Y2MgFeC (P4/mmm); r2SCAN; E_hull 57 meV per atom; atomization energy per atom 4.65 eV/atom; total DOS at the Fermi energy 0.70 per eV per atom; band value of the electronic specific heat coefficient 8.20 mJ/(mol K²); mass per unit volume 4.60 g/cm3